Calculated properties

When YbEr2S4 [Pnma, No. 62] is calculated with HSE06 hybrid DFT (remark: 4f levels left out), the calculated minimum vertical gap between the valence and conduction bands is 0.92 eV.
When Sn3GeSe4 [Pmn2_1, No. 31] is calculated with HSE06 hybrid DFT, the calculated minimum vertical gap between the valence and conduction bands is 0.48 eV, the calculated energy gap including spin-orbit interaction is 0.31 eV and the calculated smallest same-k valence-to-conduction gap with SOC is 0.31 eV.
We ran HSE06 hybrid DFT on PuCdBa2S5 [Cmc2_1, No. 36] and found that its calculated minimum vertical gap between the valence and conduction bands is 1.58 eV.
When Tm(HCO2)3 [R3m, No. 160] is calculated with HSE06 hybrid DFT (remark: 4f levels left out), the calculated minimum vertical gap between the valence and conduction bands is 5.80 eV.